Q: What does r2SCAN give for Ag6P2O6SeS (R3)?
A: The electron band mass is 0.33 mₑ.

Q: What does optB86b-vdW give for CdZnS2 (Cm)?
A: The computed bandgap is 1.37 eV.